Crystal	Symmetry	Case	Theory	Remark	Result
LiBeN	P21/c	N monovacancy (V_{N})	r2SCAN with HSE06 band edges	-	(+3/+2) thermodynamic transition level above the valence band edge 0.22 eV; (+3/+2) thermodynamic transition level below the conduction band edge 3.68 eV; (+2/+1) thermodynamic transition level above the valence band edge 0.93 eV; (+2/+1) thermodynamic transition level below the conduction band edge 2.97 eV; (+1/0) thermodynamic transition level above the valence band edge 3.20 eV; (+1/0) thermodynamic transition level below the conduction band edge 0.70 eV
C	Fd-3m	Al on C's site next to B on C's site	DFT-HSE06	-	(+1/0) thermodynamic transition level above the valence band edge 0.04 eV; (+1/0) thermodynamic transition level below the conduction band edge 5.26 eV; (0/-1) thermodynamic transition level above the valence band edge 2.23 eV; (0/-1) thermodynamic transition level below the conduction band edge 3.08 eV; (-1/-2) thermodynamic transition level above the valence band edge 4.11 eV; (-1/-2) thermodynamic transition level below the conduction band edge 1.20 eV
ordered Mg0.5Cd0.25Zn0.25Se	I-42m	Cd monovacancy (V_{Cd})	DFT-HSE06	further charges may be stable	(+2/0) thermodynamic transition level above the valence band edge 0.82 eV; (+2/0) thermodynamic transition level below the conduction band edge 1.90 eV; (0/-1) thermodynamic transition level above the valence band edge 1.04 eV; (0/-1) thermodynamic transition level below the conduction band edge 1.68 eV; (-1/-2) thermodynamic transition level above the valence band edge 1.21 eV; (-1/-2) thermodynamic transition level below the conduction band edge 1.51 eV
4H-carborundum	-	N-C pair (N_{i}–C_{Si})	DFT-HSE06	C_Si–N_i(+2) can rearrange into a lower defect; the host may rearrange around C_Si–N_i(+2); C_Si–N_i(+1) can rearrange into a lower defect; the host may rearrange around C_Si–N_i(+1); C_Si–N_i can rearrange into a lower defect	(+2/+1) thermodynamic transition level above the valence band edge 0.97 eV; (+2/+1) thermodynamic transition level below the conduction band edge 2.17 eV